First-principles data

Compound  Space group  Functional  Result
Cu₂PbNaBr₆  C2/c  r²SCAN  Néel temperature 24 K; MFA critical temperature Tc 148 K; θCW 147 K
CrPSeS₃  C2/m  r2SCAN+rVV10  Néel temperature 61 K; MFA critical temperature Tc 143 K; θCW 142 K; energy width of the spin-wave spectrum 52 meV